First-principles data

PET-OMat-S (machine-learned potential) predicts that tetragonal NiCo$_5$Mn$_2$ [P4/mmm, no. 123] has a unit cell volume of 86.47 Å³ and a number of formula units Z of 1. vdW-DF2 predicts that rhombohedral Ga$_3$ZnTa$_2$ [R$\bar{3}$m, no. 166] has a unit cell volume (hexagonal axes) of 298.4 Å³, a number of formula units Z of 3 and a volume per atom of 16.58 Å³. r2SCAN+U+rVV10 gives trigonal Mn$_2$TlK$_3$Br$_9$ [P$\bar{3}$m1, no. 164] a unit cell volume (Z = 1) of 485.5 Å³. SevenNet-0 (machine-learned potential) predicts that Nb6GaPb [Pm-3] has a unit cell volume of 147.7 Å³ and a number of atoms in the cell of 8.